When a Sn–As defect pair (Sn_C–As_C) in cubic diamond (carbon) is calculated with HSE06 (remark: As_C–Sn_C(+1) may not be converged), the E_bind (positive if bound) for Fermi level at the valence band maximum is -2.90 eV and the E_bind (positive if bound) for Fermi level in the middle of the gap is -2.90 eV.
We ran HSE06 on an O–Ga defect pair (O_i–Ga_Al) in α-aluminum(III) oxide and found that its E_bind (positive if bound) for Fermi level in the middle of the gap is 0.03 eV and its E_bind (positive if bound) for neutral pair from neutral constituents is 0.03 eV.
We ran r2SCAN on Sb on Si's site next to interstitial C in diamond cubic Si (space group Fd-3m) and found that its E_bind (positive if bound) for (Sb_Si–C_i)^{••} formed from Sb_Si^{•} + C_i^{•} is 0.01 eV, its E_bind (positive if bound) for (Sb_Si–C_i)^{•} formed from Sb_Si^{•} + C_i^{×} is 0.30 eV and its E_bind (positive if bound) for (Sb_Si–C_i)^{×} formed from Sb_Si^{•} + C_i′ is 0.63 eV.
When a N–N defect pair (N_O–N_O) in cuprite (red copper oxide) is calculated with HSE06, the E_bind (positive if bound) for (N_O–N_O)^{•} formed from N_O^{×} + N_O^{•} is 0.19 eV, the E_bind (positive if bound) for (N_O–N_O)^{×} formed from N_O^{×} + N_O^{×} is 0.14 eV, the E_bind (positive if bound) for (N_O–N_O)′ formed from N_O′ + N_O^{×} is 0.24 eV and the E_bind (positive if bound) for (N_O–N_O)′′ formed from N_O′ + N_O′ is -0.39 eV.